Computed values

Zr$_{6}$CuIn$_{2}$ [#189]
functional: r²SCAN
ratio of absorption cross-section to particle volume for a small sphere suspended in water at wavelengths of 400 to 700 nm: 17 μm²/μm³
ratio of absorption cross-section to particle volume for a small sphere suspended in water at wavelengths of 700 to 1350 nm: 5.2 μm²/μm³

Sc$_{3}$InSn$_{2}$ [#15]
functional: r²SCAN
ratio of absorption cross-section to particle volume for a small sphere suspended in water at wavelengths of 400 to 700 nm: 14 μm²/μm³
ratio of absorption cross-section to particle volume for a small sphere suspended in water at wavelengths of 700 to 1350 nm: 4.8 μm²/μm³

Ca12Cu6Al [Im-3]
functional: r²SCAN
ratio of absorption cross-section to particle volume for a small sphere suspended in water at wavelengths of 400 to 700 nm: 40 μm²/μm³
ratio of absorption cross-section to particle volume for a small sphere suspended in water at wavelengths of 700 to 1350 nm: 6.8 μm²/μm³

HfFeIrSn [F-43m]
functional: r²SCAN
ratio of absorption cross-section to particle volume for a small sphere suspended in water at wavelengths of 400 to 700 nm: 8.7 μm²/μm³
ratio of absorption cross-section to particle volume for a small sphere suspended in water at wavelengths of 700 to 1350 nm: 5.8 μm²/μm³